r2SCAN+U run on Na3Co2SbO6 (C2/m, monoclinic) finished: formation energy per atom = -1.73 eV per atom
LDA run on Ba3MgZn2Cu6 (C2/m, monoclinic) finished: formation energy per atom = -0.03 eV per atom
r2SCAN run on Mg8AgAu2 (C2/m) finished: formation energy per atom = -0.27 eV per atom
r2SCAN+D3(BJ) run on TiSn2S4Se2 (P-3m1, trigonal) finished: formation energy per atom = -0.81 eV per atom
r2SCAN+rVV10 run on HgSe0.881Te0.119 (P3221), random alloy finished: formation energy per atom = -0.24 eV per atom
r2SCAN run on Hf2TiNi9 (P4/mmm, tetragonal) finished: formation energy per atom = -0.46 eV per atom
SCAN+rVV10 run on TiPdAl (P63/mmc, hexagonal) finished: formation energy per atom = -0.82 eV per atom
r2SCAN run on NaLiZnP2O7 (C2221, orthorhombic) finished: formation energy per atom = -2.37 eV per atom